r²SCAN run on tetragonal Al17Pd8Si4 (I41/a, no. 88) finished: Si-site V_zz = 2.25 ×10²¹ V/m², silicon electric field gradient (EFG) asymmetry parameter = 0.23
r2SCAN+rVV10 run on monoclinic SnSr4I4 (C2/m, no. 12) finished: Sn-site V_zz = -3.23 ×10²¹ V/m², tin electric field gradient (EFG) asymmetry parameter = 0.98
r²SCAN run on monoclinic TeSO4 (Cc, no. 9) finished: Te-site V_zz = -48.9 ×10²¹ V/m², tellurium electric field gradient (EFG) asymmetry parameter = 0.13, S-site V_zz = -22.1 ×10²¹ V/m², sulfur electric field gradient (EFG) asymmetry parameter = 0.29, abs(C_Q) for S = 37.2 MHz, highest S NQR frequency = 18.8 MHz
r²SCAN run on rhombohedral Sc3PdLi3O8 (R-3m, no. 166) finished: Li-site V_zz = 0.087 ×10²¹ V/m², lithium electric field gradient (EFG) asymmetry parameter = 0.08, abs(C_Q) for Li = 0.084 MHz, highest Li NQR frequency = 0.042 MHz, Sc-site V_zz = 3.28 ×10²¹ V/m², scandium electric field gradient (EFG) asymmetry parameter = 0.31
r²SCAN run on triclinic Rb2UO2Cl4·2H2O (P-1, no. 2) finished: Rb-site V_zz = 3.01 ×10²¹ V/m², rubidium electric field gradient (EFG) asymmetry parameter = 0.43, abs(C_Q) for Rb = 9.73 MHz, highest Rb NQR frequency = 5.01 MHz, U-site V_zz = 72.9 ×10²¹ V/m², uranium electric field gradient (EFG) asymmetry parameter = 0.05
r2SCAN+rVV10 run on monoclinic Bi2PtPdBa (P21/m, no. 11) finished: Ba-site V_zz = 4.05 ×10²¹ V/m², barium electric field gradient (EFG) asymmetry parameter = 0.95, abs(C_Q) for Ba = 23.1 MHz, highest Ba NQR frequency = 13.2 MHz, Pd-site V_zz = -0.73 ×10²¹ V/m², palladium electric field gradient (EFG) asymmetry parameter = 0.71
r2SCAN+rVV10 run on orthorhombic Li2NaI2Br (Cmc21, no. 36) finished: Na-site V_zz = 0.27 ×10²¹ V/m², sodium electric field gradient (EFG) asymmetry parameter = 0.32, abs(C_Q) for Na = 0.681 MHz, highest Na NQR frequency = 0.346 MHz, Li-site V_zz = -0.027 ×10²¹ V/m², lithium electric field gradient (EFG) asymmetry parameter = 0.15
r²SCAN run on monoclinic CdPbK2F6 (P21/c, no. 14) finished: K-site V_zz = -1.36 ×10²¹ V/m², potassium electric field gradient (EFG) asymmetry parameter = 0.66, abs(C_Q) for K = 1.98 MHz, highest K NQR frequency = 1.06 MHz, Pb-site V_zz = 3.68 ×10²¹ V/m², lead electric field gradient (EFG) asymmetry parameter = 0.59
r²SCAN run on PbB4S7 (Pmn21) finished: Pb-site V_zz = -9.28 ×10²¹ V/m², lead electric field gradient (EFG) asymmetry parameter = 0.42
r²SCAN run on monoclinic Ni3FeCr (C2/m, no. 12) finished: Cr-site V_zz = 0.29 ×10²¹ V/m², chromium electric field gradient (EFG) asymmetry parameter = 0.66, abs(C_Q) for Cr = 1.04 MHz, highest Cr NQR frequency = 0.557 MHz, Fe-site V_zz = -1.52 ×10²¹ V/m², iron electric field gradient (EFG) asymmetry parameter = 0.36
r²SCAN run on monoclinic PtMgCa2O6 (C2/m, no. 12) finished: Ca-site V_zz = -2.56 ×10²¹ V/m², calcium electric field gradient (EFG) asymmetry parameter = 0.42, abs(C_Q) for Ca = 2.52 MHz, highest Ca NQR frequency = 0.531 MHz, Mg-site V_zz = -0.25 ×10²¹ V/m², magnesium electric field gradient (EFG) asymmetry parameter = 0.23
r²SCAN run on tetragonal Ir2MnCr (P4/mmm, no. 123) finished: Cr-site V_zz = -1.14 ×10²¹ V/m², chromium electric field gradient (EFG) asymmetry parameter = 0.00, abs(C_Q) for Cr = 4.12 MHz, highest Cr NQR frequency = 2.06 MHz, manganese electric field gradient (EFG) asymmetry parameter = 0.00
r²SCAN run on tetragonal ThSiSe (I4/mmm, no. 139) finished: Se-site V_zz = -3.00 ×10²¹ V/m², selenium electric field gradient (EFG) asymmetry parameter = 0.00
r2SCAN+rVV10 run on triclinic C4H2ClF6N3O (P-1, no. 2) finished: O-site V_zz = 20.8 ×10²¹ V/m², oxygen electric field gradient (EFG) asymmetry parameter = 0.68, abs(C_Q) for O = 12.9 MHz, highest O NQR frequency = 3.60 MHz, Cl-site V_zz = 35.0 ×10²¹ V/m², chlorine electric field gradient (EFG) asymmetry parameter = 0.12
r2SCAN+rVV10 run on ZnInAlTe4 (I-4) finished: Te-site V_zz = -25.7 ×10²¹ V/m², tellurium electric field gradient (EFG) asymmetry parameter = 0.54
r²SCAN run on orthorhombic AlCu2Pd6 (Fmmm, no. 69) finished: Cu-site V_zz = -1.07 ×10²¹ V/m², copper electric field gradient (EFG) asymmetry parameter = 0.20, abs(C_Q) for Cu = 5.71 MHz, highest Cu NQR frequency = 2.87 MHz, Al-site V_zz = -0.51 ×10²¹ V/m², aluminum electric field gradient (EFG) asymmetry parameter = 0.13
r²SCAN run on triclinic PdSe2S2 (P-1, no. 2) finished: Se-site V_zz = 32.4 ×10²¹ V/m², selenium electric field gradient (EFG) asymmetry parameter = 0.32, S-site V_zz = 14.4 ×10²¹ V/m², sulfur electric field gradient (EFG) asymmetry parameter = 0.43, abs(C_Q) for S = 24.1 MHz, highest S NQR frequency = 12.4 MHz
r²SCAN run on PbB5O7F3 (Cmc21) finished: Pb-site V_zz = 14.8 ×10²¹ V/m², lead electric field gradient (EFG) asymmetry parameter = 0.20
r2SCAN+rVV10 run on rhombohedral Ba4N2ICl (R-3m, no. 166) finished: N-site V_zz = 0.88 ×10²¹ V/m², nitrogen electric field gradient (EFG) asymmetry parameter = 0.00, abs(C_Q) for N = 0.434 MHz, highest N NQR frequency = 0.325 MHz, I-site V_zz = 14.7 ×10²¹ V/m², iodine electric field gradient (EFG) asymmetry parameter = 0.00
r²SCAN run on orthorhombic Rh2Ti (Cmmm, no. 65) finished: Ti-site V_zz = 0.74 ×10²¹ V/m², titanium electric field gradient (EFG) asymmetry parameter = 0.14, abs(C_Q) for Ti = 4.42 MHz, highest Ti NQR frequency = 0.946 MHz
r²SCAN run on Y2MnNi4Ge3 (P-4m2) finished: Y-site V_zz = -2.70 ×10²¹ V/m², yttrium electric field gradient (EFG) asymmetry parameter = 0.78, Mn-site V_zz = 0.80 ×10²¹ V/m², manganese electric field gradient (EFG) asymmetry parameter = 0.00, abs(C_Q) for Mn = 6.35 MHz, highest Mn NQR frequency = 1.91 MHz
r²SCAN run on MgZrWO6 (P42nm) finished: Mg-site V_zz = 0.38 ×10²¹ V/m², magnesium electric field gradient (EFG) asymmetry parameter = 0.33, abs(C_Q) for Mg = 1.82 MHz, highest Mg NQR frequency = 0.535 MHz, Zr-site V_zz = 5.34 ×10²¹ V/m², zirconium electric field gradient (EFG) asymmetry parameter = 0.26
r²SCAN run on monoclinic Ga3Mn6V (P21/m, no. 11) finished: V-site V_zz = 1.88 ×10²¹ V/m², vanadium electric field gradient (EFG) asymmetry parameter = 0.24, abs(C_Q) for V = 2.36 MHz, highest V NQR frequency = 0.504 MHz
r²SCAN run on NbNi6Ge (P-6m2) finished: Nb-site V_zz = -3.68 ×10²¹ V/m², niobium electric field gradient (EFG) asymmetry parameter = 0.00, abs(C_Q) for Nb = 28.5 MHz, highest Nb NQR frequency = 4.75 MHz, Ge-site V_zz = -0.95 ×10²¹ V/m², germanium electric field gradient (EFG) asymmetry parameter = 0.00